Calculated properties

Within r2SCAN meta-GGA, Ir2Mo5Nb in P-4m2 is found to have a V/N of 15.6 Å³/atom.